First-principles data

Calculations on GaCo3Mo2 (P6_3/mmc, no. 194) with r2SCAN meta-GGA yield an unscreened Drude ħω_p of 3.35 eV, an unscreened plasma energy (minimum over polarisation directions) of 3.03 eV, a lowest plasmon energy of 20.56 eV, a solar absorptivity of the opaque material of 38 %, a visible light transmission (VLT) through a 10 nm film of 15 % and a spectral width of the indefinite-permittivity range of 0.00 eV.
With r2SCAN meta-GGA, we obtain for AlZn7 (P-6m2, no. 187) a principal component of the electric field gradient at the aluminum site of 2.55 ×10²¹ V/m², an EFG asymmetry parameter η at the Al site of 0.00, an abs(CQ) for Al of 9.05 MHz and a maximum aluminum nuclear quadrupole resonance (NQR) frequency of 2.71 MHz.
With r2SCAN+rVV10, we obtain for a C2/m Hf2Te(100)/I4_1/amd CaCrO4(101) stack a minimum interfacial distance of 2.00 Å and a dipole potential step across the interface of 0.69 eV.
With r2SCAN+rVV10, we obtain for SmNd2Cs3S6 (C2/m, no. 12) an electron mass parallel to the a-axis of 0.46 m_e, a me* along b of 0.46 m_e and a conduction-band effective mass normal to the (001) plane of 0.60 m_e.
Calculations on Y3MoO7 (C2221) with r2SCAN+U yield a Curie point Tc of 8.2 K, a mean-field critical temperature of 23 K, a Weiss temperature θW of 23 K, a bandwidth of the spin-wave dispersion of 26 meV, a spin-wave stiffness constant D of 19 meV Å² and an exchange stiffness A of 0.05 pJ/m.
Calculations on Ga2Te5 (Cmc21) with HSE06 hybrid DFT yield a theoretical Eg (monolayer) of 1.53 eV.
Calculations on BiFeMg14 (P-6m2, no. 187) with r2SCAN meta-GGA yield an occupation n_3d per Fe atom of 6.7, an EF-referenced center of mass of the occupied Fe 3d partial DOS of -3.00 eV, an occupation n_6s per Bi atom of 1.9, an EF-referenced center of mass of the occupied Bi 6s partial DOS of -11.54 eV, an occupation n_6p per Bi atom of 4.7 and an EF-referenced center of mass of the occupied Bi 6p partial DOS of -3.43 eV.
Calculations on HfCl4 (I41/amd) with r2SCAN meta-GGA yield a static dielectric constant of 20.7.
With r2SCAN meta-GGA, we obtain for Au3Sr2 (R-3m, no. 166) a principal component of the electric field gradient at the strontium site of 0.38 ×10²¹ V/m², an EFG asymmetry parameter η at the Sr site of 0.00, an abs(CQ) for Sr of 2.78 MHz and a maximum strontium nuclear quadrupole resonance (NQR) frequency of 0.464 MHz.
Calculations on MgGa2SiO6 (R3) with r2SCAN meta-GGA yield a V/N of 9.2 A^3/atom.
With r2SCAN with HSE06 band edges, we obtain for Li on Be's site in BeGeP2 (I-42d) (in the growth that favours it most) an E_f(q = 0, EF = E_VBM) of 1.75 eV and an E_f(q = -1, EF = E_VBM) of 1.80 eV.
Calculations on ZnCd2MgSe4 (R3m, no. 160) with r2SCAN meta-GGA yield a V/N of 26.6 A^3/atom.
Calculations on BaAg2Si2 (I4/mmm) (-1% biaxial strain in the (110) plane) with r2SCAN meta-GGA (remark: without LO-TO splitting) yield a highest-frequency Γ mode without LO–TO splitting of 369 cm^-1.
Calculations on Mg3Hf2TiIr3Ga3 (Imm2) (+2.4% biaxial strain in the (001) plane) with HSE06 hybrid DFT yield a theoretical electronic band gap of 1.42 eV.
Calculations on RbLiFeBr4 (I-4) with HSE06 hybrid DFT yield a theoretical electronic band gap of 3.66 eV.
Calculations on VO2F (P1, no. 1) with HSE06 hybrid DFT yield a theoretical minimum vertical gap between the valence and conduction bands of 3.18 eV and a theoretical electronic band gap Eg with SOC included of 3.16 eV.
With r2SCAN+rVV10, we obtain for the (001) surface of Ba2GeTe2Se2 (P21/m) (ending in Ba over Te, from the bulk band edges) a surface EA of 2.68 eV.
Calculations on a N vacancy (V_N) in TiMgN2 (R-3m, no. 166) with HSE06 hybrid DFT (remark: By its imaginary polar vibration the perfect crystal would distort at 0 K, and these numbers are for the undistorted form) yield a charge-state transition level (3+/2+) referenced to the VBM of 0.89 eV and a charge-state transition level (3+/2+) under the CBM of 0.40 eV.
With r2SCAN meta-GGA, we obtain for RhLa5 (C2/m, no. 12) a plasma energy ħω_p of 2.08 eV, an rms Fermi velocity ⟨v_F²⟩^(1/2) of 2.54 ×10⁵ m/s, a product of resistivity and mean free path of 31.5 ×10⁻¹⁶ Ω m², a smallest intraband plasma frequency of 1.74 eV, a ħω_p (max) of 2.34 eV and a ρ0λ along the best axis of 25.4 ×10⁻¹⁶ Ω m².
With HSE06 hybrid DFT, we obtain for Si on Al's site in Sr3AlSb3 (Cmce) a charge-state transition level (+/0) referenced to the VBM of 0.95 eV and a charge-state transition level (+/0) under the CBM of 0.08 eV.
Calculations on VO2 (C2/m, no. 12) with r2SCAN+U shifted to the HSE06 gap yield a RI (long-wavelength limit) of 2.44, an electronic dielectric constant of 5.93, a refractive index at a wavelength of 589 nm of 2.66, a long-wavelength birefringence of 0.069, a double refraction for 589 nm light of 0.319 and a lowest photon energy with direct absorption coefficient α_dir ≥ 1 μm⁻¹ of 1.91 eV. As measured, VO2 (P21/c) has a refractive index of 2.51 (at 630 nm) and an electronic permittivity of 9.7.
With r2SCAN+rVV10, we obtain for the 151Eu Mössbauer spectrum of EuAtBr (Pnma, no. 62) a chemical isomer shift of europium with respect to EuF3 of -14.6 mm/s, a quadrupolar coupling constant at the Eu nucleus of 3.89 mm/s, a principal component of the electric field gradient at the europium site of 3.10 ×10²¹ V/m² and an EFG asymmetry parameter η at the Eu site of 0.64.
With r2SCAN with spin–orbit coupling, we obtain for C4H4Br2O2 (Pbca, no. 61) a valence-band spin splitting Δv of 0.00 meV, a linear spin-splitting coefficient for holes of 0.00 eV Å, a magnitude of the conduction-band spin splitting of 0.00 meV and a coefficient α of the linear-in-k spin splitting in the conduction band of 0.00 eV Å.
With r2SCAN meta-GGA, we obtain for AuTi2B2 (Cmmm, no. 65) a plasma energy ħω_p of 4.11 eV, an rms Fermi velocity ⟨v_F²⟩^(1/2) of 4.72 ×10⁵ m/s, a product of resistivity and mean free path of 14.5 ×10⁻¹⁶ Ω m², a smallest intraband plasma frequency of 3.69 eV, a ħω_p (max) of 4.64 eV and a ρ0λ along the best axis of 11.7 ×10⁻¹⁶ Ω m².